Formula & Symmetry & Functional & Result \\
\hline
Cs$_{2}$CdBr$_{6}$ & P2/m, #10 & r2SCAN+rVV10 & unit cell volume 344.9 Å³; number of formula units Z 1 \\
NaBC & P-6m2 & PBEsol & unit cell volume 28.42 Å³; number of formula units Z 1; volume per atom 9.473 Å³ \\
ErCl$_{3}$ & C2/m, #12 & r2SCAN & unit cell volume 497.1 Å³; number of atoms in the cell 16; volume per atom 31.07 Å³ \\
C4H10Cl4NbS2 & P21 & r2SCAN+rVV10 & unit cell volume (Z = 2) 578.8 Å³ \\